Au2TiAl (Fm-3m) was studied in GGA-PBEsol, where its unit cell volume equals 259.4 Å³ and its number of formula units Z equals 4.

In2GaAlN4 (P3m1) was studied in GFN1-xTB (tight binding), where its unit cell volume equals 119.9 Å³ and its number of formula units Z equals 1.

Sr3MgHF7 (Amm2) was studied in GGA-PBEsol, where its unit-cell volume (Z = 2) equals 347.8 Å³ and its volume per atom equals 14.49 Å³.

Within r²SCAN, NbCu4 (I4/m) is found to have a volume of the unit cell (Z = 2) of 128.3 Å³ and a volume per atom of 12.83 Å³.

Within r²SCAN, tau-manganese aluminum is found to have a unit cell volume of 27.78 Å³ and a number of atoms in the cell of 2.

Within GGA-PBE, Mg2STe (Cm) is found to have a unit-cell volume of 451.3 Å³, a number of formula units Z of 4 and a volume per atom of 28.21 Å³.

ZrV5C6 (P4/mmm) was studied in GGA-PBEsol, where its unit cell volume (Z = 1) equals 113.6 Å³.

Rb2K2AuBr2Cl (P2/m) was studied in GGA-PBEsol, where its unit-cell volume equals 294.3 Å³ and its number of formula units Z equals 1.

Ta2NbN3 (Amm2) was studied in GGA-PBEsol, where its cell volume (12 atoms) equals 127.8 Å³.

Na4BrCl3 (Pm-3m) was studied in GGA-PBEsol, where its unit cell volume equals 183.6 Å³, its number of formula units Z equals 1 and its volume per atom equals 22.94 Å³.

Within r²SCAN, Au3Ag5 (I-4m2) is found to have a volume of the unit cell of 277.5 Å³ and a number of formula units Z of 2.

Within HSE03, NiCo2Ge2 (P3m1) is found to have a volume of the unit cell (5 atoms) of 62.35 Å³.